melt-quenched amorphous O60Y40, Sr incorporated on the Y site (SrY), mean over sites, Fermi level at the valence band's top, against fcc Sr and hcp Y by r2SCAN (remark: the same calculation in HSE06 failed its lab check; a learned potential made the glass) → formation energy in charge state 0 4.17 eV, formation energy in charge state -1 4.56 eV